Formula, Symmetry, Functional, "Electrons per atom (filled shells, Sb 5p)", "Band centre from the Fermi level (filled shells, Sb 5p) [eV]", "Electrons per atom (filled shells, O 2p)", "Band centre from the Fermi level (filled shells, O 2p) [eV]"
Sr4La2Sb3O2, I4/mmm, r2SCAN+rVV10, 4.5, -2.73, 5.1, -5.10